Calculated properties

At the r²SCAN level, NaLi2ScBi2 (P-3m1) shows a cell volume of 136.1 Å³ and a number of formula units Z of 1.

At the PBEsol level, β-Ga₂O₃ (C2/m) shows a cell volume of 211.6 Å³, a number of formula units Z of 4 and a volume per atom of 10.58 Å³.

At the LDA level, WSe3 (P4/nmm) (remark: doubtful: it relaxed to a cell whose proportions differ from the given one's by over 8%) shows a unit cell volume (8 atoms) of 250.2 Å³.

According to r²SCAN, ScCu4Ga (F-43m) has a unit cell volume of 325.7 Å³ and a number of formula units Z of 4.

At the r²SCAN level, MnZrSe₃ (manganese zirconium selenide) (Fddd) shows a cell volume of 1924 Å³ and a number of atoms in the cell of 80.

According to r²SCAN+U, CaU(PO₄)₂ (Pnma) has a unit-cell volume (48 atoms) of 599.0 Å³.

At the PBEsol level, CaAgAsS₄ (C2) shows a cell volume of 1058 Å³, a number of formula units Z of 6 and a volume per atom of 25.18 Å³.

At the optPBE-vdW level, Ca₄SnPbTe₆ (calcium tin lead telluride) (C2/m) shows a unit-cell volume of 808.9 Å³ and a number of atoms in the cell of 24.

According to r²SCAN+rVV10, CsCaCuCl₄ (cesium calcium copper chloride) (P2₁/m) has a cell volume V (14 atoms) of 372.7 Å³ and a volume per atom of 26.62 Å³.

According to r²SCAN, MnRhAu intermetallic (P4/nmm) has a unit cell volume (6 atoms) of 92.62 Å³ and a volume per atom of 15.44 Å³.

At the r²SCAN level, RaIn2Te4 (Cccm) shows a unit cell volume of 1138 Å³, a number of atoms in the cell of 28 and a volume per atom of 40.65 Å³.

According to MS2, CaMgPd₂Al₂ intermetallic (P-3m1) has a unit cell volume (Z = 1) of 115.9 Å³ and a volume per atom of 19.31 Å³.

At the PET-OMat-S (machine-learned potential) level, FeCoNi₃ intermetallic (R3m) shows a volume of the unit cell (hexagonal axes) of 164.2 Å³, a number of atoms in the cell of 15 and a volume per atom of 10.95 Å³.

According to r²SCAN+rVV10, BaSr₃Ir₂ intermetallic (C2/m) has a cell volume of 919.2 Å³, a number of formula units Z of 4 and a volume per atom of 38.30 Å³.

According to mBEEF, LiTaOsGe (F-43m) has a unit cell volume (Z = 4) of 220.6 Å³.

According to r²SCAN, RbZnAlP2 (P3m1) has a unit-cell volume (Z = 1) of 114.5 Å³.

According to PET-OMat-S (machine-learned potential), PtNiCu₂ intermetallic (P4/mmm) has a volume of the unit cell of 50.25 Å³ and a number of formula units Z of 1.

At the HSE06 level, BeZnS₂ (beryllium zinc sulfide) (Pmc2₁) shows a unit cell volume (Z = 2) of 135.8 Å³.

At the PBEsol level, antiperovskite Sr₃PbO (Pm-3m) shows a unit cell volume (5 atoms) of 134.4 Å³.

At the r²SCAN level, LaNi₂GaSi (lanthanum nickel gallium silicide) (P4/nmm) shows a unit cell volume of 166.7 Å³ and a number of atoms in the cell of 10.

According to PBE, Li₆InAuS₄ (lithium indium gold sulfide) (R-3) has a unit cell volume (hexagonal axes, 36 atoms) of 694.9 Å³ and a volume per atom of 19.30 Å³.

At the r²SCAN level, RbOH·H₂O (P2₁/c) shows a unit cell volume of 275.8 Å³ and a number of formula units Z of 4.

According to r²SCAN, Th₃N₄ (thorium nitride) (R-3m) has a unit cell volume (hexagonal axes, Z = 3) of 357.0 Å³.

According to r²SCAN, Hf3Cu8 (Pnma) has a unit cell volume (Z = 4) of 617.8 Å³.